First-principles data

Na7Be8MnSiO4(AsO4)7 (C2) / r²SCAN (remark: the magnetic order is undecided) / magnetic moment per formula unit 5.00 μB
TaCo2 (Fd-3m) / r²SCAN / magnetic moment per formula unit 3.00 μB
rutile FeF2 / r²SCAN+U / magnetic moment per formula unit 0.00 μB
ZrSb (P63/mmc) / r²SCAN+rVV10 / magnetic moment per formula unit 0.00 μB
Y3C2 (P-3m1) / optB86b-vdW / magnetic moment per formula unit 0.00 μB
Ge2AsTe6 (C2/c) / r²SCAN+rVV10 / magnetic moment per formula unit 0.00 μB
LiW4Si9P15 (P-3m1) / r²SCAN+rVV10 / magnetic moment per formula unit 0.00 μB
D03-ordered Fe3Al / LAK / magnetic moment per formula unit 8.17 μB